First-principles data

Ta3B2P (P63/mmc) by r2SCAN => absorption of a small sphere in water (400 to 700 nm) 11 μm²/μm³, absorption of a small sphere in water (700 to 1350 nm) 4.7 μm²/μm³
Cs3Er2Br9 (R-3c) by HSE06 (remark: 4f levels left out) => calculated least direct gap 5.26 eV
ZrN(100) (Fm-3m)/HfO2(100) (Pca21) interface by r²SCAN+rVV10 (remark: this method failed a lab check: work of separation) => work of separation 1.99 J/m²
Nb3W3Mo2 (Cmm2) by r2SCAN => volume 16.5 Å³ per atom
Cu2MgCr4S8 (R-3m), temp. 300 K by r2SCAN => cubic forces at classical thermal displacements percent of harmonic 16, four phonon percent of heat carrying phonons scattering 14, tunnelling percent of conductivity 13
Ni5Cu2Zn (I4/mmm) by r²SCAN + spin-orbit coupling => magnetic anisotropy constant -0.24 MJ/m³, magnetic anisotropy energy -0.027 meV per magnetic atom, spin magnetisation 0.30 T
KAgCd (Imma) by r2SCAN => volume 26.7 Å³ per atom
In2Sb2S3Se3 (R3m) by PET-OMat-S+D3(BJ) (machine-learned potential) (remark: without LO-TO splitting) => top optical phonon 268 cm⁻¹